Calculated properties

crystal; space group; system; expt.; theory; remark; result
antiperovskite Ca3SnO; Pm-3m; -; -; GW (G₀W₀@r2SCAN); -; theoretical band gap E_g 0.79 eV
C5H5ClCuN2O3; C2/c; -; -; r2SCAN+rVV10; -; elastic modulus c46 -0.5 GPa
MgFe2Rh3; P4/mmm; -; -; r²SCAN; -; "occupation n_3d per Fe atom 6.4; centroid of the occupied Fe 3d PDOS (E_F = 0) -4.04 eV; occupation n_4d per Rh atom 8.5; centroid of the occupied Rh 4d PDOS (E_F = 0) -2.81 eV"
Sr2Ni3Ge5; Ibam; -; -; r²SCAN; -; "Sr-site V_zz 1.64 ×10²¹ V/m²; electric field gradient asymmetry η at the strontium nucleus 0.32; Sr quadrupolar coupling constant C_Q (absolute value) 12.1 MHz; highest-frequency Sr NQR line 2.00 MHz"
Ta2NiS5; Cmcm; -; -; HSE06+SOC; -; "ratio of c-axis electrical conductivity to relaxation time at 300 K without doping 0.00029 ×10¹⁸ per Ω m s; ratio of c-axis electrical conductivity to relaxation time at 600 K without doping 0.066 ×10¹⁸ per Ω m s; ratio of c-axis electrical conductivity to relaxation time at 900 K without doping 0.46 ×10¹⁸ per Ω m s"
TiPt2S2Se4; P3m1; at 1.5 GPa; -; r2SCAN+D3(BJ); -; DOS near E_F (about ±0.2 eV) 0.237 states/eV per atom
Zn3Ni4Sb2O12; C2/c; -; -; r2SCAN+U; -; net magnetization 0.00 μB per atom
WAl5; C2/c; Hf substituting for W, 1 in 6; -; r2SCAN+SOC; -; DOS near E_F (about ±0.4 eV) 0.228 states/eV per atom
N2TeSe2; C2/m; -; -; r2SCAN+SOC; -; E_g (r2SCAN+SOC) 0.57 eV
TiV2B; Cmcm; -; -; r²SCAN; -; formation energy -0.40 eV atom⁻¹
Mg3Se2S; Immm; -; -; r²SCAN; -; averaged LO-phonon energy E_LO 41 meV
SnGeSeTe; Pm; -; -; LDA; doubtful: it includes the strain energy of another functional's geometry; formation energy -0.23 eV atom⁻¹
Ga3Pu(BO3)4; C2; -; -; r2SCAN+U; -; formation energy -2.63 eV atom⁻¹
orthorhombic GeS2; -; -; "density = 3.01 g/cm³ (orthorhombic); GeS2 (phase not stated): cohesive energy = 3.63 eV per atom (heats of formation)"; r2SCAN+rVV10; -; "formation energy relative to the convex hull 6 meV atom⁻¹; cohesive energy (E_coh) 3.80 eV atom⁻¹; theoretical density 2.99 g/cc"
CsNbN2; Fd-3m; (110) face, outermost layer half a plane of N, subsurface CsNbN, from the bulk band edges; -; HSE06; -; E_vac − E_CBM 0.52 eV
Cr4Ga; I4/m; -; -; LDA; -; formation energy -0.03 eV atom⁻¹